| formula | space group | functional | Fermi velocity [10⁵ m/s] |
|---|---|---|---|
| Pa-Ni compound PaNi$_{3}$ | P6$_{3}$/mmc | r²SCAN | 4.26 |